Simulation summary

Compound & Symmetry & Method & Result \\
\hline
RaTiN2 & P4/nmm & r2SCAN+rVV10 & unit cell volume 133.3 Å³; number of formula units Z 2 \\
LiMg$_{2}$AlO$_{4}$ & I$\bar{4}$2m, no. 121 & r2SCAN & cell volume (Z = 2) 176.5 Å³ \\
MnAuSi2 & P21/m & r2SCAN & conventional cell volume (8 atoms) 121.4 Å³; volume per atom 15.17 Å³ \\
MgZn$_{2}$O$_{3}$ & I$\bar{4}$m2, no. 119 & PBEsol+U & unit cell volume (Z = 2) 136.7 Å³ \\